We ran MACE-MPA-0 (machine-learned potential) on Mo₃FeN₄ in P2/m and found that its conventional cell volume (8 atoms) is 76.55 Å³ and its volume per atom is 9.569 Å³.

We ran r2SCAN+U on Rb₂Ce₃O₆ in C2/m and found that its conventional cell volume (22 atoms) is 451.2 Å³.